{"formula": "Rh2NaP2", "sg": "Amm2", "xc": "r²SCAN", "volume of the conventional unit cell (10 atoms) [Å³]": 187.3, "volume per atom [Å³]": 18.73}
{"formula": "C4H9NO3", "sg": "P212121", "xc": "MACE-MPA-0+D3(BJ) (machine-learned potential)", "volume of the conventional unit cell [Å³]": 573.8, "number of formula units Z": 4}
{"formula": "Ga2In3B2P7", "sg": "R3m", "xc": "GFN1-xTB (tight binding)", "volume of the conventional unit cell (hexagonal axes, Z = 3) [Å³]": 887.8}
{"formula": "TiSrBaO4", "sg": "P-1", "xc": "r²SCAN", "volume of the conventional unit cell [Å³]": 232.5, "number of atoms in the cell": 14, "volume per atom [Å³]": 16.61}
{"formula": "Y5AsSe4", "sg": "Immm", "xc": "r2SCAN+rVV10", "volume of the conventional unit cell [Å³]": 476.2, "number of formula units Z": 2, "volume per atom [Å³]": 23.81}
{"formula": "tetragonal H4NBr", "xc": "SevenNet-l3i5+D3(BJ) (machine-learned potential)", "volume of the conventional unit cell (Z = 2) [Å³]": 131.7}
{"formula": "Cu (copper)", "xc": "rVV10", "volume of the conventional unit cell (4 atoms) [Å³]": 48.73}
{"formula": "GaAl3N2As2", "sg": "Cmm2", "xc": "PBEsol", "volume of the conventional unit cell [Å³]": 253.3, "number of formula units Z": 2}